Calculated properties

1. Cu2Al2Te3Se (C2): r2SCAN and r2SCAN+rVV10 (remark: signs depend on the cell's orientation) electronic part of the linear electro-optic coefficient r43 -1.14 pm/V, electronic part of the linear electro-optic coefficient r32 -1.15 pm/V, electronic part of the linear electro-optic coefficient r63 -1.06 pm/V, electronic part of the linear electro-optic coefficient r52 -1.05 pm/V, electronic part of the linear electro-optic coefficient r41 -1.06 pm/V, electronic part of the linear electro-optic coefficient r12 0.70 pm/V
2. orthorhombic Zn₂SnSiN₄ (Pmn2₁): r2SCAN (remark: signs depend on the cell's orientation) electronic part of the linear electro-optic coefficient r13 0.03 pm/V, electronic part of the linear electro-optic coefficient r23 0.01 pm/V, electronic part of the linear electro-optic coefficient r42 0.01 pm/V, electronic part of the linear electro-optic coefficient r51 0.03 pm/V, electronic part of the linear electro-optic coefficient r33 -0.53 pm/V
3. hexagonal WS₂ (P6̄m2): r2SCAN and r2SCAN+rVV10 (remark: signs depend on the cell's orientation) electronic part of the linear electro-optic coefficient r22 -0.15 pm/V
4. cubic CoAsS (P2₁3): r2SCAN (remark: signs depend on the cell's orientation) electronic part of the linear electro-optic coefficient r41 0.12 pm/V